{"formula": "TaVC2", "sg": "P-6m2", "xc": "PET-OMat-S (machine-learned potential)", "volume of the conventional unit cell (4 atoms) [Å³]": 48.35}
{"formula": "NiAs-type NiTe", "sg": "P63/mmc", "xc": "DFT-PBEsol", "volume of the conventional unit cell [Å³]": 70.71, "number of formula units Z": 2}
{"formula": "Al1 Cu1 Te2", "sg": "R-3m", "xc": "DFT-r2SCAN", "volume of the conventional unit cell (hexagonal axes) [Å³]": 269.4, "number of atoms in the cell": 12}
{"formula": "Cu1 In3 P2 Te2", "sg": "P-4m2", "xc": "DFT-r2SCAN", "volume of the conventional unit cell [Å³]": 223.5, "number of formula units Z": 1}